Compound	Symmetry	Functional	Minority-spin transport electron-phonon coupling constant
EuCu4P3	P4/mmm	PBEsol	0.40